Computed values

GaBa₄Ge₇ (space group P6̄m2, No. 187) | OFR2 | theoretical E_g 0.0 eV
Zn₃Ni₄Sc₂ (space group Cmce, No. 64) | r²SCAN | R at λ = 450 nm 55 % | R at λ = 550 nm 58 % | R at λ = 633 nm 62 % | R at λ = 650 nm 63 %
GaZnLa₃Se₇ (space group P6₃, No. 173), V_Ga, growth conditions giving the lowest defect formation energy | r2SCAN+rVV10 with HSE06 band edges (remark: further charges may be stable) | formation energy with the Fermi level at midgap 2.04 eV
Zn₂HgTe₃ (space group Cc, No. 9) | r2SCAN+rVV10 | density 6.57 g/cm3 | signed distance to the hull of all other phases (positive above) 4 meV per atom | E_coh 2.34 eV per atom
Pb₃Mg₃TeO₁₄P₂ (space group P321, No. 150) | r²SCAN | powder d_eff 3.05 pm/V | largest nonlinear optical coefficient d with fundamental and second harmonic polarised in the same direction 4.42 pm/V | Miller's delta 0.216 pm/V
InLiSi₂O₆ clinopyroxene, 600 K | r²SCAN | cubic anharmonic force as a percentage of the harmonic force at classical thermal displacements 19 | percentage of the inverse lifetime of heat-carrying phonons due to four-phonon collisions 16 | tunnelling contribution as a percentage of thermal conductivity 18
YPt₃(110)/Co₂FeGa(110) junction | r2SCAN+rVV10 | separation work 4.46 J m-2 | shortest distance across the interface 2.50 Å | Φ(film) − Φ(substrate) 0.317 eV
TiNdLiO₄ (space group P4/nmm, No. 129) | r²SCAN | electron mass m* in the basal (ab) plane 0.61 m_e
HfTiMoPt (space group P4mm) | HSE06 (remark: without LO-TO splitting) | maximum zone-center phonon frequency (no LO-TO splitting) 281 1/cm
ZnCa₂As₂ (space group Cmc2₁, No. 36) | r²SCAN | elastic shear modulus 33.4 GPa | Young's modulus 82.5 GPa | ν 0.24 | density 4.14 g/cm3 | bulk modulus of elasticity 50.4 GPa | universal anisotropy index A^U 0.50
CrAlGaF₆ (space group C2, No. 5) | r2SCAN + SOC | Cr orbital moment for magnetization along [1 0 1̄] -0.036 μB | orbital magnetic moment of chromium with spins along [0.95 0 1] -0.012 μB
C₁₁H₁₂ClFN₂O₂ (space group P1̄, No. 2) | r2SCAN+rVV10 | ⟨q_Bader⟩(C) 0.37 e | ⟨q_Bader⟩(H) 0.17 e | ⟨q_Bader⟩(O) -1.25 e | ⟨q_Bader⟩(N) -1.33 e | ⟨q_Bader⟩(Cl) -0.25 e | ⟨q_Bader⟩(F) -0.69 e
RhSnS3 (space group P21/m) | r2SCAN+rVV10 | real part of the dielectric function at 633 nm 6.6 | imaginary dielectric function ε_2(633 nm) 13
BaSrAg2P2 (space group P-3m1) | r2SCAN+rVV10 shifted to the HSE06 gap | long-wavelength limit of the optical refractive index n_∞ 3.22 | high-frequency dielectric constant ε_∞ 10.4 | real part of the complex refractive index at 589 nm 4.13 | optical anisotropy Δn in the long-wavelength limit 0.463 | double refraction for 589 nm light 0.380 | absorption threshold for vertical transitions at α = 1 μm⁻¹ 1.12 eV
LaMg2InGe (space group I4mm) | r²SCAN | total magnetic moment per atom 0.1 μB/atom
PbGeAl2F10 (space group C2) | MGGAC | theoretical minimum vertical band gap 5.337 eV
KC₆HO₄Cl₂·2H₂O (100) (space group P2₁/c, No. 14), outermost layer a half layer of H, subsurface O | r2SCAN+rVV10 | outward shift δz of outer H atoms with respect to mid-slab -0.23 Å
Ag₃Fr₂Cl₅ (space group C2/m, No. 12) | PBEsol (remark: without LO-TO splitting) | maximum zone-center phonon frequency (no LO-TO splitting) 212 1/cm
PtGdSb (space group F4̄3m, No. 216) | r²SCAN (remark: without LO-TO splitting) | maximum zone-center phonon frequency (no LO-TO splitting) 151 1/cm
CuNb13O33 (space group C2/m), Cu on Nb's site, site 4i at 0.14 0 0.97 | r2SCAN with HSE06 band edges (remark: further charges may be stable; By its imaginary polar vibration the perfect crystal would distort at 0 K, and these numbers are for the undistorted form) | free-to-bound emission linewidth at 300 K (electron capture in charge state -2) 0.54 eV
Cd₄MgSe₅ (space group I4̄, No. 82), Se_Cd | HSE06 | (-/2-) CTL above the VBM 1.86 eV | (-/2-) CTL below the CBM 0.08 eV
Y₂S (space group P6₃mc, No. 186) | r²SCAN (remark: doubtful) | basal-plane resistivity due to electron-phonon scattering at 300 K 146.1 micro-ohm cm | ρ_ph(300 K) along c 113.5 micro-ohm cm | EPC constant λ 0.609 | electron mean free path λ (300 K) 3.131 nm
β-Si3N4 (space group P63/m), C on N's site next to Hf on Si's site | r²SCAN | (+/0) CTL above the VBM 0.44 eV | (0/-) CTL above the VBM 1.22 eV
Sm₂O₂CN₂ (space group P3̄m1, No. 164), Oᵢ, growth conditions giving the lowest defect formation energy | r2SCAN with HSE06 band edges | formation energy with the Fermi level at midgap 4.07 eV